DFT results

hexagonal Nb3C2Se2 (P6_3mc, no. 186) was studied in r2SCAN+rVV10, where its unit cell volume (Z = 2) equals 215.7 Å³.
tetragonal Ca3Ag2Al (P4/mmm, no. 123) was studied in DFT-r2SCAN, where its unit cell volume (6 atoms) equals 151.5 Å³.
Within MACE-MPA-0 (machine-learned potential), Hf2GeSiO8 (Cmmm) is found to have a unit cell volume of 256.1 Å³ and a number of formula units Z of 2.
monoclinic Ca3DyAlTi3O12 (Pc, no. 7) was studied in B3LYP, where its unit cell volume equals 888.0 Å³ and its number of atoms in the cell equals 80.
Within MEAM (force field), orthorhombic iron platinum (Imm2, no. 44) is found to have a unit cell volume (16 atoms) of 214.7 Å³ and a volume per atom of 13.42 Å³.
Within DFT-r2SCAN, perovskite CeLuO3 is found to have a unit cell volume (Z = 4) of 288.0 Å³ and a volume per atom of 14.40 Å³.
Within DFT-PBEsol, rhombohedral Nb2CN (R-3m, no. 166) is found to have a unit cell volume (hexagonal axes, 12 atoms) of 129.9 Å³.
Within PBE+D3(BJ), fluorite-type lanthanum dihydride is found to have a unit cell volume (Z = 4) of 175.2 Å³ and a volume per atom of 14.60 Å³.
Cs4H4TeSSe2 (Cm) was studied in r2SCAN+D3(BJ)-ATM+SOC, where its unit cell volume equals 815.3 Å³ and its number of atoms in the cell equals 24.
trigonal Pb2Hg2SSe3 (P3m1, no. 156) was studied in PET-OMAD-S (machine-learned potential), where its unit cell volume equals 256.9 Å³ and its number of formula units Z equals 1.
Within PET-OMat-S (machine-learned potential), Al2GaNSb2 (P3m1) is found to have a unit cell volume (Z = 1) of 141.1 Å³.
Within r2SCAN+rVV10, monoclinic RbNaTe5 (Cm, no. 8) is found to have a unit cell volume (14 atoms) of 509.7 Å³ and a volume per atom of 36.41 Å³.
Li2Ba2ZrS5 (C2/m) was studied in DFT-r2SCAN, where its unit cell volume equals 469.7 Å³ and its number of atoms in the cell equals 20.
Within DFT-HSE06, tetragonal Fe6InGe (P4/mmm, no. 123) (remark: doubtful: it relaxed to a cell whose proportions differ from the given one's by over 8%) is found to have a unit cell volume (Z = 1) of 110.8 Å³ and a volume per atom of 13.85 Å³.
BaMg2P2 (P-3m1) was studied in optB88-vdW (remark: doubtful: the cell isn't fully relaxed), where its unit cell volume (Z = 1) equals 125.8 Å³ and its volume per atom equals 25.16 Å³.
Within r2SCAN+rVV10, MgSb3 (Cmcm) is found to have a unit cell volume of 449.0 Å³ and a number of atoms in the cell of 16.